Computed values

NbCo2Ni2Ag (Imm2, orthorhombic) | r2SCAN (remark: doubtful) | conventional cell volume 151.5 Å³ | number of formula units Z 2
YMg2Ge (P4/mmm, tetragonal) | r2SCAN | volume of the unit cell 86.88 Å³ | number of formula units Z 1 | volume per atom 21.72 Å³
Zr2MnNi3Sb3 (Imm2, orthorhombic) | r2SCAN | unit cell volume 334.6 Å³ | number of atoms in the cell 18
L21 Mn2VGa | PET-OMat (a learned potential that was trained on PBE), at its own relaxed structure and not DFT's | unit cell volume (Z = 4) 198.1 Å³
Be5Pt (F-43m, cubic) | PBEsol | unit-cell volume (Z = 4) 209.8 Å³
RuOCl2F (C2/m, monoclinic) | r2SCAN+rVV10 | cell volume V 367.6 Å³ | number of atoms in the cell 20
K2PdBr4 (I4/mmm) | PBEsol | volume of the conventional unit cell (Z = 2) 428.0 Å³
Gd25Mo3O48 (R-3, rhombohedral) | r2SCAN | unit-cell volume (hexagonal axes, Z = 3) 3235 Å³
Sr6SeSTe4 (C2/m, monoclinic) | vdW-DF-cx | conventional cell volume (24 atoms) 805.8 Å³
SiZr2N (Immm) | MACE-MPA-0 (machine-learned potential) | cell volume V (Z = 2) 125.3 Å³ | volume per atom 15.66 Å³
CuAlTe2 (I-42d, tetragonal) | r2SCAN+D3(BJ) | unit-cell volume (16 atoms) 430.5 Å³ | volume per atom 26.91 Å³
SrCd5Se6 (C2/m) | HSE06 | cell volume 582.8 Å³ | number of atoms in the cell 24
Ag2PdO2 (C2/m) | MACE-MPA-0 (machine-learned potential) | cell volume (Z = 2) 141.8 Å³
BePbS2 (P4/mmm, tetragonal) | PBE | conventional cell volume 84.02 Å³ | number of formula units Z 1
Cu3Zn2 (C2/m, monoclinic) | r2SCAN | conventional cell volume 122.4 Å³ | number of formula units Z 2
SrCu2Sb2 (P4/nmm, tetragonal) | PET-OMAD-S (machine-learned potential) | conventional cell volume (Z = 2) 217.4 Å³
β-InSe | r2SCAN+D3(BJ) | cell volume V 237.5 Å³ | number of atoms in the cell 8
K4In4As3P (P1, triclinic) | PBEsol (remark: doubtful: it relaxed to a cell whose proportions differ from the given one's by over 8%) | unit-cell volume 358.8 Å³ | number of formula units Z 1 | volume per atom 29.90 Å³
NdB4 (P4/mbm) | SCAN | volume of the unit cell (Z = 4) 213.6 Å³ | volume per atom 10.68 Å³
Mn3Fe2IrSi6 (C2/m) | r2SCAN+rVV10 | unit cell volume 258.8 Å³ | number of atoms in the cell 24
SrMgCdSi2 (P42/mmc) | PET-OMat-S (machine-learned potential) | unit cell volume (10 atoms) 227.2 Å³
Sc3NiIn2 (P4/mmm) | PBEsol | cell volume (6 atoms) 117.0 Å³ | volume per atom 19.51 Å³
LaRuSi3 (Cmmm) | r2SCAN | conventional cell volume (Z = 4) 388.2 Å³ | volume per atom 19.41 Å³
Ba2MnSe4 (I4/mmm, tetragonal) | PBEsol (remark: not the ground state; doubtful: it relaxed to a cell whose proportions differ from the given one's by over 8%) | conventional cell volume (14 atoms) 374.7 Å³
Li2BaCaSb2 (P-3m1, trigonal) | MS0 | unit cell volume 168.5 Å³ | number of formula units Z 1
Sn2GeS3 (Pnma, orthorhombic) | r2SCAN+rVV10 | unit cell volume 562.6 Å³ | number of atoms in the cell 24
AuGeSe3 (P-1, triclinic) | r2SCAN+rVV10 | unit cell volume (Z = 2) 264.8 Å³
Ta3Au2 (I4/mmm, tetragonal) | r2SCAN | unit cell volume (10 atoms) 175.5 Å³ | volume per atom 17.55 Å³
CuMg3O4 (R-3m, rhombohedral) | SevenNet-0 (machine-learned potential) | volume of the unit cell (hexagonal axes, 24 atoms) 231.9 Å³ | volume per atom 9.663 Å³
Y2PdAg (Fm-3m, cubic) | HSE06 | unit cell volume 364.1 Å³ | number of formula units Z 4
LiTlMgBr4 (P2_1/m, monoclinic) | r2SCAN+rVV10 | unit cell volume 411.0 Å³ | number of formula units Z 2 | volume per atom 29.36 Å³
ZrSiO4 (R-3m, rhombohedral) | rigid-ion Morse (force field) | volume of the unit cell (hexagonal axes) 175.5 Å³ | number of atoms in the cell 18 | volume per atom 9.749 Å³